First-principles data

When elpasolite Cs$_{2}$NaInF$_{6}$ is calculated with PBE, the net magnetic moment is 0.00 μB per formula unit. We ran r²SCAN+rVV10 on BaLa$_{2}$PdPt$_{2}$ (No. 63) and found that its total magnetic moment is 0.00 μB/formula unit. We ran r2SCAN on LaTiTaO6 (Pna21) and found that its total spin moment is 0.00 μB per formula unit. We ran r²SCAN+rVV10 on Ca3LaIn4 (R-3m) and found that its total spin moment per formula unit is 0.00 μB. When BaHf$_{8}$C$_{2}$N$_{8}$ (No. 10) is calculated with r2SCAN, the net moment m per formula unit is 0.00 μ_B. We ran r2SCAN on Pt$_{2}$AuAl (No. 140) and found that its magnetic moment is 0.00 μB per formula unit. When Zr$_{9}$C$_{6}$As$_{4}$ (No. 164) is calculated with r2SCAN, the magnetic moment is 0.00 μB per formula unit. We ran TPSS on W$_{4}$Fe$_{5}$Ge (No. 123) (remark: another spin order may be lower) and found that its magnetic moment is 7.77 μB per formula unit. When Cu$_{2}$ScInO$_{4}$ (No. 164) is calculated with HSE06, the magnetic moment per formula unit is 0.00 μB. When MgRhB$_{4}$ (No. 65) is calculated with r2SCAN, the total magnetic moment is 0.00 μB per formula unit. We ran r²SCAN+rVV10 on Sr$_{3}$PtSe$_{2}$ (No. 63) and found that its net moment per formula unit is 0.00 μB. We ran HSE06 on Co3CuNi4 (P2/m) (remark: another spin order may be lower) and found that its total magnetic moment per formula unit is 8.88 μB. We ran r2SCAN on Ba$_{3}$Al$_{2}$P$_{4}$ (No. 15) and found that its net magnetic moment is 0.00 μB/formula unit. When gamma′-V2O5 (Pnma) is calculated with r²SCAN+U, the magnetic moment is 0.00 μB/formula unit. When Gd2RuGa4Sn2 (I4/mmm) is calculated with r2SCAN, the total spin moment is 0.00 μB per formula unit. When CuZnSn$_{2}$O$_{6}$ (No. 146) is calculated with LDA (remark: another spin order may be lower), the magnetic moment is 1.00 μB/formula unit. When Ta3Ni2Ga (C2/m) is calculated with r2SCAN, the magnetic moment is 0.00 μB per formula unit. We ran r²SCAN+rVV10 on cesium metatitanate (No. 64) and found that its magnetic moment is 0.00 μB per formula unit. We ran r²SCAN+rVV10 on MgB4 (P6/mmm) and found that its net moment per formula unit is 0.00 μB. We ran PBEsol on Ru2Ni3 (C2/m) (remark: another spin order may be lower) and found that its net moment is 1.09 μB/formula unit. We ran r2SCAN on NdZnSbO (P4/nmm) (remark: 4f moments left out) and found that its total moment μ$_{tot}$ is 0.00 μB per formula unit. We ran PBE on CaCoH$_{5}$ (No. 71) and found that its net moment per formula unit is 0.00 μB. We ran r2SCAN on Th2Al2C3 (Pnnm) and found that its total magnetic moment is 0.00 μB per formula unit. We ran HSEsol on ZnAl$_{3}$As$_{3}$Se (No. 31) and found that its magnetic moment is 0.00 μB per formula unit.